Calculated properties

MACE-MPA-0 (machine-learned potential) gives CuPdTi2 in Pm a conventional cell volume (Z = 1) of 60.04 Å³.
r²SCAN+U+rVV10 predicts that K5MnZrNbO5F6 in P-421m has a conventional cell volume (Z = 2) of 575.3 Å³.